DFT results

Within DFT-LDA, RuIrCu4Al6 (space group P2/m) is found to have a volume of the unit cell of 163.7 Å³, a number of atoms in the cell of 12 and a volume per atom of 13.64 Å³.
Within r²SCAN+rVV10, Tl2Hg3Cd3Sn2As2Se12 (space group C2) is found to have a volume of the unit cell of 1373 Å³ and a number of atoms in the cell of 48.
Within PET-OMAD-S (machine-learned potential), Be4GeSn (space group R-3m) is found to have a volume of the unit cell (hexagonal axes) of 256.7 Å³, a number of formula units Z of 3 and a volume per atom of 14.26 Å³.
Within HISS, Sc3Al2GaN6 (space group P3m1) is found to have a volume of the unit cell (Z = 1) of 148.3 Å³.
Br2Ca3Ge (space group Immm) was studied in r²SCAN+rVV10, where its volume of the unit cell equals 341.6 Å³ and its number of atoms in the cell equals 12.
Within DFT-LDA, CsLiB2C14 (space group Pmmm) is found to have a volume of the unit cell of 414.7 Å³ and a number of atoms in the cell of 36.
Within r²SCAN, Al3B4N6As (space group R3m) is found to have a volume of the unit cell (hexagonal axes, 42 atoms) of 376.9 Å³.
Within GGA-PBE, CaSc2Si2 (space group P4mm) is found to have a volume of the unit cell of 149.4 Å³ and a number of formula units Z of 1.
C10H8Cl2F2N2Pt (space group P-1) was studied in r²SCAN+D3(BJ), where its volume of the unit cell equals 289.0 Å³ and its number of formula units Z equals 1.
CsHO4S (space group P2_1) was studied in r²SCAN+rVV10, where its volume of the unit cell (Z = 2) equals 219.2 Å³.
Ac2SiO5 (space group P21/c) was studied in r²SCAN, where its volume of the unit cell (Z = 4) equals 513.0 Å³.
S11Ta2Tl4 (space group P-1) was studied in OFR2, where its volume of the unit cell (Z = 2) equals 869.0 Å³.
TaCo2P2 (space group P-3m1) was studied in GGA-PBEsol, where its volume of the unit cell equals 64.13 Å³ and its number of formula units Z equals 1.
Cd2MgSe4Zn (space group I-4) was studied in GGA-PBEsol, where its volume of the unit cell equals 416.9 Å³ and its number of atoms in the cell equals 16.
Within PET-OMat-S (machine-learned potential), Si2SrZn2 (space group P-3m1) is found to have a volume of the unit cell of 111.1 Å³, a number of atoms in the cell of 5 and a volume per atom of 22.23 Å³.
Within vdW-DF2, Mo3Ni (space group Pm-3m) is found to have a volume of the unit cell (4 atoms) of 62.02 Å³.
Within r²SCAN, Sr4SnO5 (space group P-1) is found to have a volume of the unit cell of 348.4 Å³, a number of atoms in the cell of 20 and a volume per atom of 17.42 Å³.
Within r²SCAN+rVV10, Sb3SnTe6 (space group Cm) is found to have a volume of the unit cell (Z = 2) of 650.0 Å³ and a volume per atom of 32.50 Å³.
Within r²SCAN, PdAg40Au15 (space group P1) is found to have a volume of the unit cell (56 atoms) of 969.9 Å³ and a volume per atom of 17.32 Å³.
Within r²SCAN+SOC, BaCa2Sb2Sr (space group I4mm) is found to have a volume of the unit cell of 435.7 Å³ and a number of atoms in the cell of 12.
Within WC, As2BrCClSr2 (space group Cm) is found to have a volume of the unit cell of 399.7 Å³ and a number of formula units Z of 2.
ottemannite S3Sn2 was studied in AM05, where its volume of the unit cell (Z = 4) equals 478.8 Å³ and its volume per atom equals 23.94 Å³.
Within GGA-PBEsol, CdInRhZr7 (space group P4/mmm) is found to have a volume of the unit cell of 410.0 Å³, a number of formula units Z of 2 and a volume per atom of 20.50 Å³.
Within GGA-PBEsol, Pb6SSe3Te2 (space group C2) is found to have a volume of the unit cell of 709.7 Å³ and a number of atoms in the cell of 24.